First-principles data

compound & theory & remark & result \\
\hline
aluminum titanate (010) with a magnesium dititanate (001) overlayer & r²SCAN+rVV10 with HSE06 band edges & - & valence band discontinuity ΔEv (positive if higher in MgTi2O5) 0.238 eV; conduction band discontinuity ΔEc (positive if higher in MgTi2O5) -0.0335 eV \\
calcium orthostannate (010) with a gallium arsenide (110) overlayer, coincidence cell 2 & r²SCAN+rVV10 with HSE06 band edges & - & valence band discontinuity ΔEv (positive if higher in GaAs) 2.60 eV; conduction band discontinuity ΔEc (positive if higher in GaAs) -0.566 eV \\
SiGe(110) with an InGaP2(112) [zincblende (110)] overlayer, coincidence cell 2 & r²SCAN+rVV10 with HSE06 band edges & not checked against measurements & valence band discontinuity ΔEv (positive if higher in InGaP2) -0.67 eV; conduction band discontinuity ΔEc (positive if higher in InGaP2) 0.11 eV \\
MgB9N(10-11) with a titanium dioxide (101) (I41/amd) overlayer & r²SCAN+rVV10 with HSE06 band edges & - & valence band discontinuity ΔEv (positive if higher in TiO2) -2.06 eV; conduction band discontinuity ΔEc (positive if higher in TiO2) -0.818 eV \\
Fm-3m KI(100) on R-3c IrF3(10-11) & r²SCAN+rVV10 with HSE06 band edges & - & valence band discontinuity ΔEv (positive if higher in KI) -0.960 eV; conduction band discontinuity ΔEc (positive if higher in KI) 0.521 eV \\
P-4m2 AlInAs2(100) [zincblende (110)] on F-43m CdSe(110) & r²SCAN+rVV10 & not checked against measurements & valence band discontinuity ΔEv (positive if higher in AlInAs2) 0.70 eV; conduction band discontinuity ΔEc (positive if higher in AlInAs2) 0.91 eV \\
aluminum antimonide (110) with a manganese telluride (10-10) overlayer & r²SCAN+rVV10 with HSE06 band edges & - & valence band discontinuity ΔEv (positive if higher in MnTe) 0.18 eV; conduction band discontinuity ΔEc (positive if higher in MnTe) -0.31 eV \\
P63mc CuI(10-10) on Cmcm CaSO4(100) & r²SCAN+rVV10 with HSE06 band edges & - & valence band discontinuity ΔEv (positive if higher in CuI) 3.58 eV; conduction band discontinuity ΔEc (positive if higher in CuI) -2.05 eV \\
Ca2ZnN2(001) with a gallium arsenide (100) overlayer & r²SCAN+rVV10 with HSE06 band edges & - & valence band discontinuity ΔEv (positive if higher in GaAs) 0.583 eV; conduction band discontinuity ΔEc (positive if higher in GaAs) 0.290 eV \\
titanium dioxide (110) (P42/mnm) with a LSO(10-1) overlayer & r²SCAN+rVV10 with HSE06 band edges & - & valence band discontinuity ΔEv (positive if higher in Lu2SiO5) -0.883 eV; conduction band discontinuity ΔEc (positive if higher in Lu2SiO5) 2.26 eV \\
LiAlGe(110) with a scandium niobate (110) overlayer, coincidence cell 2 & r²SCAN+rVV10 with HSE06 band edges & - & valence band discontinuity ΔEv (positive if higher in ScNbO4) -4.80 eV; conduction band discontinuity ΔEc (positive if higher in ScNbO4) 0.0150 eV \\
titanium dioxide (100) (P42/mnm) with a Ca4P2O(001) overlayer & r²SCAN+rVV10 with HSE06 band edges & - & valence band discontinuity ΔEv (positive if higher in Ca4P2O) 2.64 eV; conduction band discontinuity ΔEc (positive if higher in Ca4P2O) 1.30 eV \\
iron disilicide (010) with an arsenic telluride (100) overlayer & r²SCAN+rVV10 with HSE06 band edges & - & valence band discontinuity ΔEv (positive if higher in As2Te3) -0.11 eV; conduction band discontinuity ΔEc (positive if higher in As2Te3) -1.07 eV \\
gallium phosphide (110) with a PbTi3O7(100) overlayer & r²SCAN+rVV10 with HSE06 band edges & - & valence band discontinuity ΔEv (positive if higher in PbTi3O7) -1.19 eV; conduction band discontinuity ΔEc (positive if higher in PbTi3O7) -0.118 eV \\
F-43m SiC(110) on I-42d AgGaTe2(110) & r²SCAN+rVV10 with HSE06 band edges & - & valence band discontinuity ΔEv (positive if higher in SiC) -1.16 eV; conduction band discontinuity ΔEc (positive if higher in SiC) 0.01 eV \\